{"compound": "LaYAl2O6", "space_group": "P4/mmm", "method": "GGA-PBEsol", "cell volume (10 atoms) [Å³]": 103.3}
{"compound": "Pt-Cu-Au compound Pt2Cu3Au3", "space_group": "P2/m, No. 10", "method": "GGA-PBEsol", "unit cell volume [Å³]": 116.8, "number of formula units Z": 1}
{"compound": "orthorhombic potassium niobate", "method": "LDA", "volume of the conventional unit cell [Å³]": 124.5, "number of atoms in the cell": 10}
{"compound": "barium silver fluoride BaAg2F5", "space_group": "C2/m, No. 12", "method": "r²SCAN+rVV10", "volume of the unit cell [Å³]": 236.6, "number of formula units Z": 2}
{"compound": "barium nickel phosphide BaNi2P4", "space_group": "Cccm, No. 66", "method": "r²SCAN", "unit-cell volume [Å³]": 978.3, "number of atoms in the cell": 56}
{"compound": "Sn2SSe", "space_group": "P4/mmm, No. 123", "method": "GGA-PBEsol", "volume of the conventional unit cell [Å³]": 99.83, "number of formula units Z": 1}
{"compound": "Ti-Ta-Mo-Co compound TiTaMoCo9", "space_group": "P4mm, No. 99", "method": "MACE-MPA-0 (machine-learned potential)", "unit cell volume (12 atoms) [Å³]": 142.3, "volume per atom [Å³]": 11.86}
{"compound": "ordered TiS1.5Se0.5", "space_group": "P3m1, No. 156", "method": "LDA", "unit cell volume (6 atoms) [Å³]": 107.7}